crystal	space group	system	theory	longest distance from C to its first shell of neighbours [Å]	strain normal to the (100) plane [%]
C7H9NO2S	P1	-0.75% (100) biaxial strain	r2SCAN+D3(BJ)	1.495	0.718